DFT results

r2SCAN run on ScBaGeH (P-6m2) finished: unit cell volume (Z = 1) = 92.03 Å³
r²SCAN+rVV10 run on MnKAs (P4/nmm) finished: unit cell volume = 145.3 Å³, number of atoms in the cell = 6
r2SCAN run on Co6PdPt5 (Immm) finished: unit cell volume (Z = 2) = 319.6 Å³
PET-OMat-S (machine-learned potential) run on GaRh6Ta (P4/mmm) finished: unit cell volume = 116.0 Å³, number of formula units Z = 1
r2SCAN run on La4O (Pm-3m) finished: unit cell volume = 140.5 Å³, number of formula units Z = 1
r²SCAN+rVV10 run on CsHBr2 (I4/mcm) finished: unit cell volume = 533.6 Å³, number of atoms in the cell = 16, volume per atom = 33.35 Å³
r²SCAN+rVV10 run on C15H13N3O2S (P-1) finished: unit cell volume = 665.0 Å³, number of formula units Z = 2
r2SCAN run on TaVIr6Al4 (I4/mmm) finished: unit cell volume (24 atoms) = 333.0 Å³
r2SCAN run on Sr5Ru19P12 (P-62m) finished: unit cell volume = 553.7 Å³, number of atoms in the cell = 36, volume per atom = 15.38 Å³
rev-vdW-DF2 run on PdTe2O6F2 (P-3) finished: unit cell volume = 156.7 Å³, number of atoms in the cell = 11, volume per atom = 14.24 Å³
GFN1-xTB (tight binding) run on Sn2Ge9Si5 (R3m) finished: unit cell volume (hexagonal axes, 48 atoms) = 1172 Å³
r²SCAN+rVV10 run on Ba2As (I4/mmm) finished: unit cell volume (12 atoms) = 444.7 Å³, volume per atom = 37.06 Å³